We ran SevenNet-0+D3(BJ) (machine-learned potential) on Zn4S2SeTe [P3m1] (-1% uniaxial strain along [0001]) and found that its volume per atom is 22 A^3/atom.